First-principles data

formula & space group & functional & result \\
\hline
Y$_{3}$GeS$_{2}$ & #164 & r²SCAN & modulus of rigidity (G) 52.9 GPa; Young's modulus of elasticity 130 GPa; Poisson's ratio (μ) 0.23; crystal density 4.89 g/cm^3; bulk modulus under hydrostatic loading 79.9 GPa; universal anisotropy 0.52 \\
ZrCoRhSn & #216 & r²SCAN & modulus of rigidity (G) 70.4 GPa; Young's modulus of elasticity 185 GPa; Poisson's ratio (μ) 0.32; crystal density 9.37 g/cm^3; bulk modulus under hydrostatic loading 169 GPa; universal anisotropy 0.63 \\
Ti$_{2}$Mo$_{2}$Al & #166 & r²SCAN & modulus of rigidity (G) 54 GPa; Young's modulus of elasticity 146 GPa \\
Ba$_{2}$Sr$_{2}$Bi$_{2}$S & #139 & r²SCAN+rVV10 & modulus of rigidity (G) 21.0 GPa; Young's modulus of elasticity 52.2 GPa; Poisson's ratio (μ) 0.24; crystal density 5.37 g/cm^3; bulk modulus under hydrostatic loading 33.6 GPa; universal anisotropy 0.96 \\